ordered LaIr₂In₀.₅Ga₁.₅ (space group P4̄m2) by r2SCAN → Fermi-level density of states g(E_F) in the presence of SOC 0.42 per eV per atom
Ti₄SnSe₈ (space group R3̄m) by r2SCAN → formation enthalpy -1.17 eV/atom